SnCdRaTe₄ (space group I4̄, no. 82) by r2SCAN+rVV10 -> density 5.79 g/cm³, energy above competing phases 39 meV/atom, cohesive energy 3.15 eV/atom
Ba3FeO5 (space group Fmmm) by r2SCAN+U -> density 5.85 g/cm³, energy above competing phases 26 meV/atom, states at Fermi level 0.28 per eV per atom
Fe₃LiO₅ (space group P2₁, no. 4) by r2SCAN -> density 3.64 g/cm³, cohesive energy 5.03 eV/atom
ErVO3 (space group Pnma) by r2SCAN+U -> density 8.05 g/cm³, energy above competing phases -37 meV/atom
CuLu₂LiSe₄ (space group P2₁/m, no. 11) by r2SCAN+D4 -> density 6.74 g/cm³, energy above competing phases 44 meV/atom
KSb₃Te₂ (space group P3̄m1, no. 164) by r2SCAN -> density 5.41 g/cm³, energy above competing phases 84 meV/atom, cohesive energy 2.50 eV/atom
In₈NbS (space group P3̄m1, no. 164) by r2SCAN -> density 6.99 g/cm³, cohesive energy 3.04 eV/atom, states at Fermi level 0.47 per eV per atom
CrVB₄ (space group R3̄m, no. 166) by r2SCAN -> density 5.21 g/cm³, energy above competing phases 10 meV/atom, cohesive energy 6.04 eV/atom, states at Fermi level 0.39 per eV per atom
LiCoSbO4 (space group P4122) by r2SCAN+U -> density 5.36 g/cm³, energy above competing phases 5 meV/atom
W₂ON₂ (space group R3m, no. 160) by r2SCAN+rVV10 -> density 12.54 g/cm³, cohesive energy 6.68 eV/atom, states at Fermi level 0.114 per eV per atom
Pt₂Cs₃Ge₂I (space group Cmcm, no. 63) by r2SCAN+rVV10 -> density 5.83 g/cm³, cohesive energy 3.74 eV/atom, states at Fermi level 0.21 per eV per atom
RhCa₂LiN₂ (space group Pmmm, no. 47) by r2SCAN -> density 3.72 g/cm³, cohesive energy 4.19 eV/atom, states at Fermi level 0.16 per eV per atom
Pb₂ScLu₃Te₂ (space group P3m1, no. 156) by r2SCAN -> density 9.06 g/cm³, energy above competing phases 17 meV/atom, cohesive energy 4.38 eV/atom, states at Fermi level 0.17 per eV per atom
NbLiO₃ (space group Pnma, no. 62) by PBE -> density 4.31 g/cm³, cohesive energy 6.02 eV/atom [experimental value: NbLiO3 (trigonal 3m, R3c): density = 4.64 g/cm³ (single crystal)]
LiF by LDA -> density 2.88 g/cm³ [experimental value: density = 2.64 g/cm³ (NaCl type)]
AcTeSe (space group P4/nmm) by r2SCAN+rVV10 -> density 7.78 g/cm³, cohesive energy 4.92 eV/atom, states at Fermi level 0.167 per eV per atom
CuCsF₄ (space group I4/mcm, no. 140) by r2SCAN -> density 3.84 g/cm³, energy above competing phases 46 meV/atom, cohesive energy 3.49 eV/atom
RbFe3O5 (space group R32) by r2SCAN -> density 5.17 g/cm³, energy above competing phases 44 meV/atom, cohesive energy 4.90 eV/atom
Bi₃KO₆ (space group R3, no. 146) by r2SCAN -> density 7.54 g/cm³, energy above competing phases 17 meV/atom, cohesive energy 3.74 eV/atom
MoMgCa₂O₆ (space group R3, no. 146) by r2SCAN -> density 4.24 g/cm³, energy above competing phases 23 meV/atom, cohesive energy 5.72 eV/atom
IrFeMgS₄ (space group Imma, no. 74) by r2SCAN -> density 5.20 g/cm³, energy above competing phases 72 meV/atom, cohesive energy 4.40 eV/atom
zinc-blende BP (space group F-43m), +0.8% uniaxial strain along [001] by PBEsol -> density 2.989 g/cm³, mean distance to the nearest neighbour 1.961 Å, shortest distance from P to its first shell of neighbours 1.961 Å, longest distance from P to its first shell of neighbours 1.961 Å, mean transverse strain -0.147 % [experimental value: unstrained BP (cubic, F-43m): density = 2.97 g/cm³]
CaH(BH4) (space group C2/m) by PBEsol -> density 1.59 g/cm³
HfOF (space group I4₁md, no. 109) by r2SCAN -> density 8.90 g/cm³, energy above competing phases 570 meV/atom, cohesive energy 6.40 eV/atom, states at Fermi level 0.31 per eV per atom
KNaAu (space group Fmmm) by r2SCAN -> density 4.77 g/cm³, energy above competing phases 50 meV/atom, cohesive energy 2.00 eV/atom, states at Fermi level 0.30 per eV per atom
K₂BrClF₂ (space group C2/m, no. 12) by r2SCAN+rVV10 -> density 2.37 g/cm³, energy above competing phases 52 meV/atom, cohesive energy 3.06 eV/atom
ZnLaSbO (space group P4/nmm, no. 129) by r2SCAN+rVV10 -> density 6.73 g/cm³, energy above competing phases -76 meV/atom, cohesive energy 4.85 eV/atom
TlLiSe₂ (space group I4̄m2, no. 119) by r2SCAN+rVV10 -> density 6.17 g/cm³, energy above competing phases 108 meV/atom, cohesive energy 2.95 eV/atom
CrCsAs (space group P4/nmm, no. 129) by r2SCAN+rVV10 -> density 5.10 g/cm³, energy above competing phases 1 meV/atom, cohesive energy 2.96 eV/atom, states at Fermi level 0.36 per eV per atom
CsAuTiSe3 (space group Cmcm) by r2SCAN+rVV10 -> density 6.50 g/cm³, cohesive energy 3.91 eV/atom, states at Fermi level 0.143 per eV per atom
cubic TaNaO₃ by r2SCAN -> density 6.82 g/cm³, energy above competing phases 24 meV/atom, cohesive energy 6.39 eV/atom [experimental value: TaNaO3 (Pnma): density = 7.127 g/cm³ (single crystal)]
LiIO₂F₂ (space group P2₁, no. 4) by r2SCAN+rVV10 -> density 4.18 g/cm³, energy above competing phases 24 meV/atom, cohesive energy 3.30 eV/atom